[r2SCAN meta-GGA] Mg-Zn-Ga compound Mg3Zn4Ga2 in C2/m, monoclinic: average Bader charge of Mg = 1.58 e, average Bader charge of Zn = -0.68 e, average Bader charge of Ga = -1.01 e
[HSE06 hybrid DFT] In-Pb-Bi compound In3PbBi in P21/m, monoclinic: atomic volume = 29.3 A^3/atom
[r2SCAN meta-GGA] Li2PbRh2O6 (lithium lead rhodium oxide) in C2/m, monoclinic: energy above the convex hull = 77 meV/atom, energy of cohesion = 4.38 eV/atom, density = 6.76 g/cm3, formation enthalpy with spin-orbit coupling = -1.275 eV/atom
[r2SCAN+rVV10] Bi3Te2Se in P-3m1: minimum Bi–Se interatomic distance = 2.89 angstrom, Bi–Bi nearest-neighbor distance = 3.03 angstrom, minimum Bi–Te interatomic distance = 3.07 angstrom
[r2SCAN+rVV10] CuSb2F8 in C2/m: density = 4.62 g/cm3
[r2SCAN+rVV10] C2H6BaN8O4 in C2/c, neutral C vacancy, C-rich: E_f = 0.52 eV
[r2SCAN meta-GGA] Ta-V-Ni compound TaVNi14 in P4/mmm, tetragonal: magnetic polarization J = 0.31 T, spin polarization at the Fermi level = -81 %
[r2SCAN meta-GGA] FeCoAlB2 (iron cobalt aluminum boride) in Amm2, orthorhombic: total magnetic moment per atom = 0.43 μB/atom
[r2SCAN+rVV10] C7H8ClNOZn in P212121, orthorhombic: density = 1.86 g/cm3
[r2SCAN meta-GGA] Sc4Au3Al in R-3m: theoretical band-gap energy (incl. SOC) = 0.00 eV
[r2SCAN meta-GGA] Ta-V-Pt compound Ta2VPt3 in Pmma, orthorhombic: heat of formation = -0.69 eV/atom
[r2SCAN+rVV10] C10H10BiBr5N2 in P-1, triclinic: per-atom electron population of the occupied Bi(6p) states = 1.7, barycentre of the filled part of the Bi 6p band referenced to the valence band edge E_v = -2.77 eV, per-atom electron population of the occupied C(2p) states = 2.6, barycentre of the filled part of the C 2p band referenced to the valence band edge E_v = -5.42 eV, per-atom electron population of the occupied Br(4p) states = 5.5, barycentre of the filled part of the Br 4p band referenced to the valence band edge E_v = -1.08 eV